Computed values

CdPdF6 (No. 148), H_i center; DFT-HSE06; transition level above valence band (+1/0) 2.28 eV; transition level below conduction band (+1/0) 1.80 eV; transition level above valence band (0/-1) 3.22 eV; transition level below conduction band (0/-1) 0.86 eV
CsKZrS3 (No. 15), N_S center, Wyck. 8f, x/a = 0.22, y/b = 0.04, z/c = 0.5; r²SCAN+rVV10 with HSE06 band edges; transition level above valence band (0/-1) 0.99 eV; transition level below conduction band (0/-1) 2.01 eV